First-principles data

With r²SCAN, we obtain for BiAgSCl2 (space group #63) a lowest ω_opt(Γ) (< 0 if imaginary) of 11.65 1/cm, a mean linear thermal expansivity at 300 K of 20.18 ×10⁻⁶ K⁻¹, a Grüneisen constant γ at 300 K of 1.476, a Cp(300 K) of 122.10 J/(mol K) and an entropy (298.15 K) of 209.85 J/(mol K). With PET-OMAD-S (machine-learned potential), we obtain for CrB-type PtHf a lowest ω_opt(Γ) (< 0 if imaginary) of 92.79 1/cm, a mean linear thermal expansivity at 300 K of 8.015 ×10⁻⁶ K⁻¹, a Grüneisen constant γ at 300 K of 1.922, a Cp(300 K) of 49.26 J/(mol K) and an entropy (298.15 K) of 83.78 J/(mol K).